First-principles data

Compound  Space group  System  Method  Remark  Result
Ca2I2MgO2  C2/m  -  SevenNet-0 (machine-learned potential)  -  ΔH_f -2.26 eV per atom
AsSc4Te4  C2/m  -  r2SCAN+rVV10  -  bandwidth of hyperbolic dispersion 0.13 eV; mean ε2 over 800–2500 nm (interband only, no Drude term) 3.5
Cl6CsIn2Y  R3  -  r2SCAN+rVV10  -  electron DOS mass m_de 3.2 m0; conduction band effective density of states N_c at 300 K 1.4e+20 per cm³; energy difference between the first and second conduction bands 0.22 eV; effective hole mass 4.9 m0; valence band DOS mass 7.0 m0; effective valence band density of states (300 K) 4.6e+20 per cm³
Ga4La9  I4/m  -  r2SCAN  -  average volume per atom 30.8 Å³ per atom
ScOsH5  Cmcm  -  r2SCAN  -  average volume per atom 7.7 Å³ per atom
RaPuO4(OH)·H2O  P-1  -  r2SCAN+U  -  magnetic moment per atom 0.00 μB per atom
BiDyNi  F-43m  electron carriers  r2SCAN+SOC  The undoped crystal's own electrons and holes change the coefficient by 10 μV/K or more up to 10¹⁸ per cm³ at 300 K, up to 10¹⁹ at 600 K and up to 10²⁰ at 900 K, and the second set's often at heavier doping and lower temperature too. Those values hang on the gap, and on giving electrons and holes the same relaxation time. In the DFT code and without spin-orbit coupling, HSE06 gives these bands a gap of 0.31 eV  max. power factor/τ (T = 300 K) 23 ×10¹⁰ W/(m K² s); max. power factor/τ (T = 600 K) 56 ×10¹⁰ W/(m K² s); max. power factor/τ (T = 900 K) 95 ×10¹⁰ W/(m K² s)
MoNi3  R-3m  -  PBEsol  -  elastic stiffness coefficient c12 227.4 GPa; elastic stiffness coefficient c13 131.7 GPa; elastic stiffness coefficient c33 416.3 GPa; elastic stiffness coefficient c44 86.38 GPa; maximum local spin moment 0.242 μB; VRH Poisson's ratio 0.374
hexagonal NiSe  -  neutral Se vacancy, Se-rich  r2SCAN  -  E_f 2.16 eV
Ba3P4Si2  C2/c  -  r2SCAN+rVV10  -  average vibrational frequency of the barium atoms 82 1/cm; average vibrational frequency of the silicon atoms 322 1/cm; average vibrational frequency of the phosphorus atoms 237 1/cm
Ag2PtIn  P4/mmm  -  r2SCAN  -  ρλ along the worst axis 11.7 ×10⁻¹⁶ Ω m²
RhSSb  P213  at 600 K  r2SCAN  -  κ_L 9.3 W/m·K; κ_lat without phonon-isotope scattering 9.4 W/m·K; lattice thermal conductivity at a crystallite size of 100 nm 5.4 W/m·K; thermal diffusivity of the lattice 4.3 mm²/s; C_V 2.17 MJ/(m³ K); specific-heat-weighted anharmonic phonon linewidth in percent of frequency 0.77